According to r2SCAN+U, Al9Fe2Si4O24 in C2/m (remark: has imaginary modes) has a min. phonon freq. (imag. as negative) of -371 1/cm.

According to r2SCAN+U, ZrMn2F8 in I-4 (remark: has imaginary modes) has a min. phonon freq. (imag. as negative) of -35 1/cm, a phonon cutoff frequency of 616 1/cm and a frequency of the highest longitudinal optical (LO) mode at the Γ point of 616 1/cm.

According to r²SCAN, Au2LaF8 in I422 (remark: has imaginary modes) has a min. phonon freq. (imag. as negative) of -309 1/cm.

According to r²SCAN, PtSi64 in P-43m (remark: has imaginary modes) has a min. phonon freq. (imag. as negative) of -46 1/cm and a phonon cutoff frequency of 516 1/cm.

According to r2SCAN+rVV10, Bi3Te4O10Cl5 in C2/m (remark: has imaginary modes) has a min. phonon freq. (imag. as negative) of -52 1/cm, a phonon cutoff frequency of 867 1/cm and a frequency of the highest longitudinal optical (LO) mode at the Γ point of 867 1/cm.

According to r2SCAN+rVV10, Bi2SrO4 in R-3m (remark: has imaginary modes) has a min. phonon freq. (imag. as negative) of -67 1/cm and a phonon cutoff frequency of 697 1/cm.

According to r2SCAN+rVV10, SrTeSe3 in Pnma (remark: has imaginary modes) has a min. phonon freq. (imag. as negative) of -54 1/cm, a phonon cutoff frequency of 215 1/cm and a frequency of the highest longitudinal optical (LO) mode at the Γ point of 215 1/cm.

According to r²SCAN, Ca4PrO10B3 in Cm (remark: has imaginary modes) has a min. phonon freq. (imag. as negative) of -22 1/cm, a phonon cutoff frequency of 1357 1/cm and a frequency of the highest longitudinal optical (LO) mode at the Γ point of 1357 1/cm.

At the r²SCAN level, La2MgO4 in I4/mmm (remark: has imaginary modes) shows a min. phonon freq. (imag. as negative) of -110 1/cm, a phonon cutoff frequency of 743 1/cm and a frequency of the highest longitudinal optical (LO) mode at the Γ point of 743 1/cm.

At the r²SCAN level, Gd2Ge2O7 in C2/m (remark: has imaginary modes) shows a min. phonon freq. (imag. as negative) of -59 1/cm, a phonon cutoff frequency of 983 1/cm and a frequency of the highest longitudinal optical (LO) mode at the Γ point of 983 1/cm.